First-principles data

SrCaYBiO6 (P2_1) by r2SCAN with independent particles and HSE06's gap, at long wavelengths → long-wave birefringence by independent particles 0.015, long-wave refractive index by independent particles 1.98